First-principles data

According to DFT-HSE06, SrMnAl3 in Pm-3m has a unit cell volume (5 atoms) of 99.28 Å³. According to DFT-PBEsol, hexagonal Pb₂Au₄Zr₃ in P-62m, hexagonal has a unit cell volume (9 atoms) of 179.8 Å³. According to DFT-PBEsol, Ta2W3CrN6 in C2/m has a unit cell volume (Z = 2) of 237.1 Å³. According to DFT-r2SCAN, orthorhombic CoHfGe in Pnma, orthorhombic has a unit cell volume (12 atoms) of 179.3 Å³. At the r²SCAN+rVV10 level, orthorhombic SnK₄Se₄ in Pnma, orthorhombic shows a unit cell volume (Z = 4) of 1223 Å³. At the PET-MAD-S 1.6 (machine-learned potential) level, monoclinic Ga₅Tl₃C₆ in Pm, monoclinic shows a unit cell volume of 216.8 Å³ and a number of formula units Z of 1. At the r²SCAN+SOC level, tetragonal Cu₂AgAsTe₄ in I-42m, tetragonal shows a unit cell volume (Z = 2) of 449.5 Å³ and a volume per atom of 28.09 Å³. According to MS2, hexagonal LaH₂F in P6/mmm, hexagonal has a unit cell volume of 69.85 Å³ and a number of formula units Z of 1. According to r²SCAN+D3(BJ)+SOC, orthorhombic Cd₂STe in Pmn2₁, orthorhombic has a unit cell volume (8 atoms) of 234.9 Å³ and a volume per atom of 29.36 Å³. According to DFT-HSE06, cubic ZnTl₆Cl₈ in Fm-3m, cubic has a unit cell volume (60 atoms) of 2086 Å³. According to PET-OMat-S (machine-learned potential), hexagonal Co₃ZrB₂ in P6/mmm, hexagonal has a unit cell volume of 61.90 Å³ and a number of atoms in the cell of 6. According to GFN1-xTB (tight binding), trigonal Cu₂ClBr in P3m1, trigonal has a unit cell volume of 90.43 Å³ and a number of formula units Z of 1. According to DFT-PBE, triclinic Na₄TeO₅ in P-1, triclinic has a unit cell volume (Z = 2) of 256.4 Å³. According to DFT-r2SCAN, Pt3In2Sn in P6/mmm has a unit cell volume (Z = 1) of 123.7 Å³. According to DFT-HSE06, SrCaC2O6 in R-3 has a unit cell volume (hexagonal axes) of 403.0 Å³ and a number of atoms in the cell of 30. According to PET-MAD-S 1.6 (machine-learned potential), InAlN2 in P3m1 has a unit cell volume of 103.3 Å³, a number of formula units Z of 2 and a volume per atom of 12.92 Å³.